DFT results

DFT-r2SCAN predicts that monoclinic Ba2HgO2Br2 [C2/m] (under uniaxial strain of -1.2% in the [001] direction) has a minimum optical phonon frequency ω_min at the Γ point (imaginary modes negative) of 62.85 cm-1, an average high-frequency dielectric constant of 3.637 and a zero-frequency electronic refractive index (directional average) of 1.907.